Simulation summary

Q: What does DFT-r2SCAN give for cubic spinel zinc germanate?
A: The energy separation between the two highest valence bands is 0.00 eV.

Task: estimate the r²SCAN+rVV10 result for monoclinic C2H5NS (space group P21/c).
Answer: energy separation between the two highest valence bands 0.00 eV